{"compound": "UReB4", "space_group": "Pbam", "method": "r²SCAN", "unit cell volume (Z = 4) [Å³]": 247.7}
{"compound": "C15 Pt₂Nd", "method": "r2SCAN+D3", "unit cell volume [Å³]": 459.8, "number of formula units Z": 8}
{"compound": "Cu₄Rh", "space_group": "I4/mmm", "method": "r²SCAN", "unit cell volume [Å³]": 120.0, "number of formula units Z": 2}
{"compound": "SnCdCu₂Te₄", "space_group": "I-42m", "method": "r²SCAN", "unit cell volume (Z = 2) [Å³]": 484.1}
{"compound": "GaAlN₂", "space_group": "P3m1", "method": "GGA-PBEsol", "unit cell volume [Å³]": 106.2, "number of formula units Z": 3}
{"compound": "SnCdPbTe₂Se", "space_group": "Cm", "method": "GGA-PBEsol", "unit cell volume (Z = 4) [Å³]": 696.3}
{"compound": "PtMgBa", "space_group": "Pnma", "method": "GGA-PBE", "unit cell volume [Å³]": 324.2, "number of formula units Z": 4}
{"compound": "Cr₃KO₂N₂", "space_group": "R-3m", "method": "r²SCAN", "unit cell volume (hexagonal axes) [Å³]": 249.4, "number of formula units Z": 3}
{"compound": "WGaLaO₆", "space_group": "P-31c", "method": "r²SCAN", "unit cell volume [Å³]": 238.3, "number of atoms in the cell": 18}
{"compound": "SnPbC₂", "space_group": "P3m1", "method": "r²SCAN", "unit cell volume (8 atoms) [Å³]": 138.1, "volume per atom [Å³]": 17.26}
{"compound": "RuTiScLiO₆", "space_group": "P2₁", "method": "GGA-PBEsol", "unit cell volume [Å³]": 200.5, "number of atoms in the cell": 20, "volume per atom [Å³]": 10.02}
{"compound": "InPS₄", "space_group": "I-4", "method": "B3LYP", "unit cell volume [Å³]": 328.2, "number of formula units Z": 2, "volume per atom [Å³]": 27.35}
{"compound": "LiPtCa₂", "space_group": "Cm", "method": "r²SCAN", "unit cell volume [Å³]": 221.0, "number of formula units Z": 2}
{"compound": "CuCr₃N", "space_group": "Pm-3m", "method": "GGA-PBE", "remark": "doubtful: a missing or small moment may come from starting with too little spin, or none", "unit cell volume (Z = 1) [Å³]": 54.24}
{"compound": "Be₂MgAs₂", "space_group": "P-3m1", "method": "LDA", "unit cell volume (Z = 1) [Å³]": 76.68}
{"compound": "Ta₂Zr₃C₅", "space_group": "C2/m", "method": "r²SCAN", "unit cell volume [Å³]": 243.6, "number of atoms in the cell": 20, "volume per atom [Å³]": 12.18}
{"compound": "WTiS2Se2", "space_group": "P-6m2", "method": "LDA", "unit cell volume [Å³]": 110.5, "number of atoms in the cell": 6, "volume per atom [Å³]": 18.42}
{"compound": "SrSiH", "space_group": "Cmcm", "method": "r2SCAN+rVV10", "unit cell volume (12 atoms) [Å³]": 236.9, "volume per atom [Å³]": 19.74}
{"compound": "Sn₂Cu₃Ag₃", "space_group": "Pmm2", "method": "GGA-PBEsol", "unit cell volume [Å³]": 130.3, "number of formula units Z": 1}
{"compound": "CuPSe₃", "space_group": "P4₂/mnm", "method": "r²SCAN", "unit cell volume [Å³]": 492.8, "number of formula units Z": 4}
{"compound": "GaAl2As3", "space_group": "Cc", "method": "r²SCAN", "unit cell volume [Å³]": 548.4, "number of atoms in the cell": 24}
{"compound": "Ba2CdBr6", "space_group": "P21/c", "method": "r²SCAN", "unit cell volume [Å³]": 610.0, "number of atoms in the cell": 18}
{"compound": "TaNiRa₂O₆", "space_group": "Fm-3m", "method": "r2SCAN+U", "unit cell volume [Å³]": 554.0, "number of formula units Z": 4}
{"compound": "CdHgSTe", "space_group": "R3m", "method": "Stillinger-Weber (force field)", "unit cell volume (hexagonal axes) [Å³]": 347.9, "number of formula units Z": 3}
{"compound": "Lu2InGaN4", "space_group": "Amm2", "method": "HSE12s+SOC", "unit cell volume (16 atoms) [Å³]": 239.7}
{"compound": "PtSbPo", "space_group": "P213", "method": "r²SCAN", "unit cell volume [Å³]": 303.1, "number of atoms in the cell": 12}
{"compound": "CdO", "space_group": "R3m", "method": "HSE06", "unit cell volume (hexagonal axes) [Å³]": 392.0, "number of atoms in the cell": 24, "volume per atom [Å³]": 16.33}
{"compound": "Nb2OsB2", "space_group": "P4/mbm", "method": "r²SCAN", "unit cell volume [Å³]": 119.6, "number of formula units Z": 2}
{"compound": "Pb₃LiSiSe₄I₃", "space_group": "P6₃", "method": "HSE06", "unit cell volume [Å³]": 762.5, "number of formula units Z": 2}
{"compound": "Ti3NbAl4", "space_group": "Pm", "method": "MACE-MPA-0 (machine-learned potential)", "unit cell volume [Å³]": 129.5, "number of formula units Z": 1, "volume per atom [Å³]": 16.19}
{"compound": "Na2LaSbTe3S", "space_group": "Pm", "method": "GGA-PBEsol", "unit cell volume [Å³]": 242.2, "number of formula units Z": 1}
{"compound": "AlRu₂Sc₂Lu₄", "space_group": "Immm", "method": "r²SCAN", "unit cell volume [Å³]": 808.2, "number of atoms in the cell": 36}